DFT results

Y4RuZn3 intermetallic in #47
functional: DFT (r2SCAN)
EFG V_zz (Ru): 4.16 ×10²¹ V/m²
EFG asymmetry parameter η at the Ru site: 0.06
size of the Ru NMR quadrupolar coupling C_Q: 46.3 MHz
highest nuclear quadrupole resonance frequency of ruthenium: 13.9 MHz

CGe2Hf4N in #164
functional: DFT (r2SCAN)
EFG V_zz (N): -0.26 ×10²¹ V/m²
EFG asymmetry parameter η at the N site: 0.00
size of the N NMR quadrupolar coupling C_Q: 0.127 MHz
highest nuclear quadrupole resonance frequency of nitrogen: 0.095 MHz

francisite-type ClCu3O8Se2Y
functional: r2SCAN+U
EFG V_zz (Y): 3.69 ×10²¹ V/m²
EFG asymmetry parameter η at the Y site: 0.23
EFG V_zz (Se): -35.7 ×10²¹ V/m²
EFG asymmetry parameter η at the Se site: 0.02
EFG V_zz (Cl): -5.07 ×10²¹ V/m²
EFG asymmetry parameter η at the Cl site: 0.07

jeppeite (potassium hexatitanate) in #12
functional: DFT (r2SCAN)
EFG V_zz (K): 2.21 ×10²¹ V/m²
EFG asymmetry parameter η at the K site: 0.34
size of the K NMR quadrupolar coupling C_Q: 3.22 MHz
highest nuclear quadrupole resonance frequency of potassium: 1.64 MHz

P2SeY3 in #139
functional: DFT (r2SCAN)
EFG V_zz (P): -0.36 ×10²¹ V/m²
EFG asymmetry parameter η at the P site: 0.00
EFG V_zz (Se): -0.52 ×10²¹ V/m²
EFG asymmetry parameter η at the Se site: 0.00

CrPd6Au2 intermetallic in #136
functional: DFT (r2SCAN)
EFG V_zz (Cr): -2.69 ×10²¹ V/m²
EFG asymmetry parameter η at the Cr site: 0.34
size of the Cr NMR quadrupolar coupling C_Q: 9.75 MHz
highest nuclear quadrupole resonance frequency of chromium: 4.97 MHz

thallium strontium molybdenum fluoride (TlSrMoF6) in #163
functional: r2SCAN+U
EFG V_zz (Mo): 2.12 ×10²¹ V/m²
EFG asymmetry parameter η at the Mo site: 0.00
size of the Mo NMR quadrupolar coupling C_Q: 1.13 MHz
highest nuclear quadrupole resonance frequency of molybdenum: 0.339 MHz
EFG V_zz (F): 6.98 ×10²¹ V/m²
EFG asymmetry parameter η at the F site: 0.25

CoPtZn2 intermetallic in #123
functional: DFT (r2SCAN)
EFG V_zz (Co): -4.21 ×10²¹ V/m²
size of the Co NMR quadrupolar coupling C_Q: 42.8 MHz
highest nuclear quadrupole resonance frequency of cobalt: 9.15 MHz
EFG V_zz (Zn): -2.75 ×10²¹ V/m²
EFG asymmetry parameter η at the Zn site: 0.75

lanthanum gallium nitride (La6Ga2N) in #12
functional: DFT (r2SCAN)
EFG V_zz (Ga): 0.65 ×10²¹ V/m²
EFG asymmetry parameter η at the Ga site: 0.77
size of the Ga NMR quadrupolar coupling C_Q: 2.67 MHz
highest nuclear quadrupole resonance frequency of gallium: 1.46 MHz
EFG V_zz (N): 0.11 ×10²¹ V/m²
EFG asymmetry parameter η at the N site: 0.87

CsRb2IrF6 in Pmmn
functional: DFT (r2SCAN)
EFG V_zz (Cs): -12.5 ×10²¹ V/m²
EFG asymmetry parameter η at the Cs site: 0.63
size of the Cs NMR quadrupolar coupling C_Q: 1.04 MHz
highest nuclear quadrupole resonance frequency of cesium: 0.213 MHz
EFG V_zz (Rb): 4.26 ×10²¹ V/m²
EFG asymmetry parameter η at the Rb site: 0.39

magnesium nickel iridium boride (MgNiIr2B) in #123
functional: DFT (r2SCAN)
EFG V_zz (Mg): -0.95 ×10²¹ V/m²
EFG asymmetry parameter η at the Mg site: 0.00
size of the Mg NMR quadrupolar coupling C_Q: 4.58 MHz
highest nuclear quadrupole resonance frequency of magnesium: 1.38 MHz
EFG V_zz (Ni): 2.38 ×10²¹ V/m²
EFG asymmetry parameter η at the Ni site: 0.00

thallium beryllium tin telluride (Tl2BeSnTe4) in #121
functional: r2SCAN+rVV10
EFG V_zz (Tl): -4.96 ×10²¹ V/m²
EFG asymmetry parameter η at the Tl site: 0.04
EFG V_zz (Be): 0.025 ×10²¹ V/m²
EFG asymmetry parameter η at the Be site: 0.00
size of the Be NMR quadrupolar coupling C_Q: 0.032 MHz
highest nuclear quadrupole resonance frequency of beryllium: 0.016 MHz

CuGdOSe in #129
functional: DFT (r2SCAN)
EFG V_zz (Se): 1.76 ×10²¹ V/m²
EFG asymmetry parameter η at the Se site: 0.00

SrMg9Zn2 intermetallic in #141
functional: DFT (r2SCAN)
EFG V_zz (Sr): -1.42 ×10²¹ V/m²
EFG asymmetry parameter η at the Sr site: 0.00
size of the Sr NMR quadrupolar coupling C_Q: 10.4 MHz
highest nuclear quadrupole resonance frequency of strontium: 1.74 MHz
EFG V_zz (Zn): -2.44 ×10²¹ V/m²
EFG asymmetry parameter η at the Zn site: 0.79

chromium cobalt hydride (CrCoH) in #51
functional: DFT (r2SCAN)
EFG V_zz (Cr): 1.08 ×10²¹ V/m²
EFG asymmetry parameter η at the Cr site: 0.22
size of the Cr NMR quadrupolar coupling C_Q: 3.93 MHz
highest nuclear quadrupole resonance frequency of chromium: 1.98 MHz
EFG V_zz (Co): 2.31 ×10²¹ V/m²
EFG asymmetry parameter η at the Co site: 0.05

Ge2La3Si2 in #12
functional: DFT (r2SCAN)
EFG V_zz (Ge): 7.20 ×10²¹ V/m²
EFG asymmetry parameter η at the Ge site: 0.40
size of the Ge NMR quadrupolar coupling C_Q: 34.1 MHz
highest nuclear quadrupole resonance frequency of germanium: 5.61 MHz
EFG V_zz (Si): -3.44 ×10²¹ V/m²
EFG asymmetry parameter η at the Si site: 0.67